Computed values

trigonal Ca₆AuN₃Br₂ in P-3m1
functional: r²SCAN
m*_DOS (electrons): 1.4 mₑ
effective density of states for electrons at T = 300 K: 4e+19 per cm³
ΔE to next CB: 1.37 eV
hole effective mass mp*: 6.9 mₑ
hole density-of-states effective mass: 19 mₑ
effective valence band density of states (300 K): 2.1e+21 per cm³

orthorhombic CaZnGeO₄ in Cmcm, at 300 K
functional: r²SCAN
lattice thermal conductivity (κl) along [100]: 8.9 W/m·K
b-axis lattice thermal conductivity: 7.5 W/m·K
lattice thermal conductivity κl in the c direction: 18 W/m·K